Computed values

Q: What does r2SCAN meta-GGA give for Rb$_2$ZnI$_3$Cl (Immm, No. 71)?
A: The cell volume is 530.1 Å³ and the number of formula units Z is 2.

Q: What does DFT (PBEsol) give for Rb$_2$NbCl$_4$Br$_2$ (I4/mmm, No. 139)?
A: The volume of the unit cell is 518.7 Å³, the number of formula units Z is 2 and the volume per atom is 28.82 Å³.